Calculated properties

Calculations on conduction-band electrons in orthorhombic BeGeAsP (I2_12_12_1) with r²SCAN+SOC (remark: The undoped crystal's own electrons and holes change the coefficient by 10 μV/K or more up to 10¹⁸ per cm³ at 900 K, and the second set's often at heavier doping and lower temperature too. Those values hang on the gap, and on giving electrons and holes the same relaxation time. r2SCAN usually makes a gap too narrow. HSE06 gives these bands a gap of 1.32 eV) yield a maximum power factor divided by relaxation time at room temperature of 6.5 ×10¹⁰ W/(m K² s), a maximum power factor divided by relaxation time at 600 K of 27 ×10¹⁰ W/(m K² s) and a maximum power factor divided by relaxation time at 900 K of 59 ×10¹⁰ W/(m K² s).